compound & space group & system & method & result \\
\hline
SbNSe & P21/c & +2% biaxial strain in the (001) plane & HSE06+D3(BJ) & calculated electronic band gap 1.59 eV \\
La$_4$CuN & Pmmn, No. 59 & - & r²SCAN & nearest-neighbour bond length d(La–N) 2.32 Å; nearest-neighbour bond length d(La–Cu) 2.86 Å \\